Computed values

r2SCAN+SOC predicts that BaCuTiSe3 (Cmcm) has a spin contribution to the magnetization of 0.08 T.
r2SCAN+SOC gives YCoZn (C2/m) a spin contribution to the magnetization of 0.19 T.
r2SCAN+SOC gives YMg14Mn (P-6m2) a spin contribution to the magnetization of 0.15 T.
r2SCAN+SOC predicts that Mn2VGe (Fm-3m) has a spin contribution to the magnetization of 1.03 T.
r2SCAN+SOC predicts that Y3Fe7Cu2 (R-3m) has a spin contribution to the magnetization of 0.93 T.
r2SCAN+SOC predicts that Mn2Ni9Te (P4/mmm) has a spin contribution to the magnetization of 1.04 T.
r2SCAN+SOC predicts that Y3Mn3S8 (R-3m) has a spin contribution to the magnetization of 0.51 T.